Simulation summary

compound  symmetry  theory  absorption threshold for vertical transitions at α = 1 μm⁻¹ [eV]  calculated onset–gap separation (E_onset − E_gap) [eV]  absorption threshold for vertical transitions at α = 10 μm⁻¹ [eV]  linear absorption coefficient (direct transitions, 589 nm) [per μm]  ideal solar conversion efficiency of a 0.5 micron thick PV cell without phonon-assisted absorption [%]
C22H30N12NiO8  P-1  r²SCAN+rVV10 shifted to the HSE06 gap  4.74  0.61  4.79  0.00  0.0
BaPtP2O8  C2/m  r²SCAN shifted to the HSE06 gap  3.97  0.54  4.97  0.00  0.1
SbOF3  P21/c  r²SCAN+rVV10 shifted to the HSE06 gap  4.34  0.18  5.77  0.00  0.0
C6H24F2N12O10P2  P1  r²SCAN+rVV10 shifted to the HSE06 gap  6.34  0.04  6.51  0.00  0.0
C12H8CuMo3N4O11  P-1  r²SCAN+rVV10 shifted to the HSE06 gap  4.02  0.28  5.38  0.00  0.0
Sr3BiV3O12  C2/m  r²SCAN shifted to the HSE06 gap  4.46  0.08  4.56  0.00  0.0
CsCmS2  R-3m  r²SCAN+rVV10 shifted to the HSE06 gap  3.05  0.13  3.50  0.00  3.9
gamma-FeNaO2  -  r²SCAN+U shifted to the HSE06 gap  4.65  0.11  4.74  0.00  0.0
C9H4N2O4Pb  P21/c  r²SCAN+rVV10 shifted to the HSE06 gap  4.05  0.00  4.38  0.00  0.0
In2ScYO6  R3  r²SCAN shifted to the HSE06 gap  4.50  0.18  5.12  0.00  0.0
ZrK2As2O6  P-3m1  r²SCAN shifted to the HSE06 gap  5.09  0.37  5.37  0.00  0.0
C20H14O4  P-1  r²SCAN+rVV10 shifted to the HSE06 gap  3.14  0.01  3.24  0.00  3.2
ZnBa2S3  Pnma  r²SCAN+rVV10 shifted to the HSE06 gap  3.33  0.42  4.35  0.00  1.9
Ti3Bi2La2O12  Fmm2  r²SCAN shifted to the HSE06 gap  4.08  0.60  4.70  0.00  0.1